Simulation summary

Compound & Symmetry & Method & ⟨q$_{Bader}$⟩(Ta) [e] & ⟨q$_{Bader}$⟩(V) [e] & ⟨q$_{Bader}$⟩(Ga) [e] \\
\hline
Ga$_2$TaV$_3$ & C2/m, #12 & r2SCAN & 0.35 & 0.40 & -0.77 \\